Computed values

RPA+ on HSE06's orbitals run on cadmium telluride, interstitial bromine (Br(i)) diffusion, zinc-blende, singly positive (remark: this method missed its lab check) finished: migration barrier in all three dimensions = 0.52 eV
hybrid DFT (HSE06) run on zirconia (space group P21/c), interstitial silicon (Si(i)) diffusion, monoclinic, net charge +4 finished: energy barrier for migration within the (1 0 0) plane = 2.36 eV
DFT (r2SCAN) run on silicon carbide, interstitial tantalum (Ta(i)) diffusion, 3C, singly positive (remark: r2SCAN's barrier changed by -0.30 eV from the smaller supercell to the larger, so it may not be converged in the cell's size; In r2SCAN, at the lowest form, the triplet lies only +0.33 eV from the closed shell before it relaxes, and it has a path only in the smaller cell; this method missed its lab check) finished: migration barrier in all three dimensions = 1.24 eV
hybrid DFT (HSE06) run on magnesium oxide (space group Fm-3m), interstitial aluminum (Al(i)) diffusion, rock-salt, singly positive finished: energy barrier for three-dimensional migration = 1.60 eV